First-principles data

| formula | symmetry | case | theory | remark | calculated bandgap [eV] | measured |
|---|---|---|---|---|---|---|
| orthorhombic Sb2Se3 | Pnma | -3% biaxial strain in the (100) plane | r2SCAN+D3(BJ) | - | 0.90 | unstrained Sb2Se3 (Pnma): band gap = 1.2 eV (300 K) |
| C19H16N4O | #9 | - | HSE06 | - | 3.66 | - |
| Rb2PtC2 | P-3m1 | - | HSE06 | - | 1.82 | - |
| Mg3Zn3S4Se2 | P4mm | - | evGW0@r2SCAN | - | 1.61 | - |
| As2K2Rb2Zn | #166 | - | r2SCAN+rVV10 | - | 1.04 | - |
| O3Sr | #41 | - | HSE06 | - | 4.48 | - |
| AsB3O6 | #5 | - | GW (G₀W₀@r2SCAN) | - | 7.56 | - |
| Am4Se5Sm | #166 | - | HSE06 | 4f levels left out | 0.00 | - |
| Bi4Sc5Se | #71 | - | SCAN | - | 0.00 | - |
| Al2Au2SeTe3 | #5 | - | HSE06 | - | 1.14 | - |
| AgF11PdZr2 | #12 | - | HSE06 | - | 3.16 | - |
| C3SSe2Y6 | #12 | +1% equibiaxial strain in (001) | HSE06 | - | 0.48 | - |